Computed values

When hexagonal B<sub>4</sub>N<sub>3</sub>P (P-6m2) is calculated with GFN1-xTB (tight binding) (remark: doubtful: it relaxed to a cell whose proportions differ from the given one's by over 8%), the volume of the conventional unit cell (Z = 1) is 82.97 Å³.

When rhombohedral ZnSnN<sub>2</sub> (R3m) is calculated with PET-OMat-S (machine-learned potential), the unit cell volume (hexagonal axes, Z = 3) is 168.4 Å³ and the volume per atom is 14.04 Å³.

When Y3Te2S2 (C2/m) is calculated with DFT-PBEsol, the unit cell volume is 400.9 Å³ and the number of formula units Z is 2.

We ran DFT-PBEsol on tetragonal SrVNiAs<sub>2</sub> (I-4m2) and found that its unit cell volume is 189.7 Å³ and its number of formula units Z is 2.

When monoclinic Cs<sub>2</sub>BiInBr<sub>6</sub> (P2<sub>1</sub>/c) is calculated with r²SCAN+rVV10, the unit cell volume is 784.6 Å³ and the number of atoms in the cell is 20.

When orthorhombic Nb<sub>3</sub>VO<sub>8</sub> (Pmmm) is calculated with DFT-PBEsol (remark: doubtful), the unit cell volume (Z = 1) is 135.3 Å³.

When cubic MnCo<sub>7</sub> (Im-3m) is calculated with DFT-r2SCAN, the cell volume V is 180.4 Å³ and the number of atoms in the cell is 16.

When orthorhombic MnPd<sub>11</sub> (Immm) is calculated with DFT-r2SCAN, the unit cell volume is 358.6 Å³, the number of atoms in the cell is 24 and the volume per atom is 14.94 Å³.

We ran AM05 on tetragonal PtGaAgZn (P4mm) and found that its cell volume V (Z = 1) is 61.87 Å³.

When monoclinic InGa<sub>3</sub>As<sub>2</sub>Sb<sub>2</sub> (Pm) is calculated with PET-OMAD-S (machine-learned potential), the conventional cell volume is 215.2 Å³ and the number of formula units Z is 1.

When orthorhombic tridymite (SiO<sub>2</sub>) (C222<sub>1</sub>) is calculated with r²SCAN-L, the unit cell volume (Z = 8) is 349.4 Å³.

When MgPt6Zn (Fm-3m) is calculated with DFT (LDA), the unit-cell volume (32 atoms) is 464.2 Å³.

When tetragonal Y<sub>4</sub>Ga<sub>2</sub>O (I4/mmm) is calculated with DFT-r2SCAN, the volume of the unit cell is 323.0 Å³, the number of formula units Z is 2 and the volume per atom is 23.07 Å³.

We ran revTPSS on orthorhombic CeNiC<sub>2</sub> (Amm2) and found that its unit-cell volume (Z = 2) is 102.1 Å³.

When monoclinic Ta<sub>3</sub>SnC<sub>4</sub> (Pm) is calculated with PET-OMat-S (machine-learned potential), the volume of the unit cell (Z = 1) is 110.4 Å³.

We ran DFT-r2SCAN on tetragonal CuNi<sub>5</sub>Sb<sub>2</sub> (I4/mmm) and found that its unit cell volume (16 atoms) is 205.6 Å³.

When tetragonal CdZn<sub>3</sub>Te<sub>4</sub> (P-4m2) is calculated with PET-MAD-S 1.6 (machine-learned potential), the volume of the unit cell is 240.7 Å³ and the number of formula units Z is 1.

When monoclinic Cs<sub>5</sub>RbF<sub>6</sub> (C2/m) is calculated with DFT-r2SCAN, the conventional cell volume is 632.2 Å³, the number of atoms in the cell is 24 and the volume per atom is 26.34 Å³.

We ran MACE-MPA-0 (machine-learned potential) on tetragonal SmRu<sub>2</sub>Si<sub>2</sub> (I4/mmm) and found that its unit cell volume is 172.5 Å³ and its number of formula units Z is 2.

When LuSbBr6 (C2) is calculated with PBEsol+D3(BJ), the cell volume V is 472.7 Å³, the number of atoms in the cell is 16 and the volume per atom is 29.54 Å³.

When Dy2Y2Ir3 (I213) is calculated with DFT-r2SCAN, the cell volume is 623.3 Å³ and the number of formula units Z is 4.

We ran PET-OMat-S (machine-learned potential) on SrCaSi2N2 (P21/m) and found that its volume of the unit cell is 205.7 Å³ and its number of formula units Z is 2.

When Ga4AsP3 (P-43m) is calculated with PET-MAD-S 1.6 (machine-learned potential), the conventional cell volume is 166.8 Å³, the number of formula units Z is 1 and the volume per atom is 20.85 Å³.

When tetragonal Zr<sub>4</sub>O<sub>4</sub>TeS<sub>3</sub> (I4mm) is calculated with r²SCAN+D3(BJ), the unit cell volume (Z = 2) is 400.5 Å³ and the volume per atom is 16.69 Å³.

When monoclinic Ti<sub>2</sub>CuAl<sub>3</sub> (P2/m) is calculated with EAM (force field) (remark: doubtful: it relaxed to a cell whose proportions differ from the given one's by over 8%), the cell volume V is 97.73 Å³ and the number of formula units Z is 1.

When tetragonal ZnHg<sub>4</sub>Se<sub>5</sub> (I-4) is calculated with DFT-PBEsol, the unit-cell volume is 547.4 Å³ and the number of formula units Z is 2.

We ran DFT-r2SCAN on orthorhombic Co<sub>3</sub>Pt<sub>13</sub> (Amm2) and found that its unit cell volume (Z = 2) is 473.6 Å³.

We ran DFT-r2SCAN on trigonal SrZn<sub>2</sub>As<sub>2</sub> (P-3m1) and found that its conventional cell volume is 111.9 Å³, its number of formula units Z is 1 and its volume per atom is 22.37 Å³.

When chalcopyrite ZnGeAs<sub>2</sub> is calculated with DFT-r2SCAN, the unit cell volume (16 atoms) is 360.5 Å³.

When orthorhombic Ca<sub>3</sub>GeS (Imma) is calculated with DFT-PBEsol, the unit cell volume (Z = 4) is 550.8 Å³ and the volume per atom is 27.54 Å³.

When orthorhombic CeMgSn (Pnma) is calculated with DFT-r2SCAN, the cell volume V (12 atoms) is 332.4 Å³.

When tetragonal Ta<sub>2</sub>NbAl<sub>5</sub> (I4/mmm) is calculated with DFT-r2SCAN, the unit cell volume is 259.0 Å³ and the number of atoms in the cell is 16.